First-principles data

Q: What does r2SCAN with spin-orbit coupling, self-consistent give for Cr₅Te₈ (P-3m1)?
A: The self-consistent r2SCAN magnetocrystalline anisotropy constant K is 0.17 MJ/m³ and the magnetocrystalline anisotropy energy (MAE) per magnetic atom from self-consistent r²SCAN calculations is 0.071 meV.

Q: What does r2SCAN with spin-orbit coupling, self-consistent give for Fe3Sb (P63/mmc)?
A: The self-consistent r2SCAN magnetocrystalline anisotropy constant K is 1.56 MJ/m³ and the magnetocrystalline anisotropy energy (MAE) per magnetic atom from self-consistent r²SCAN calculations is 0.187 meV.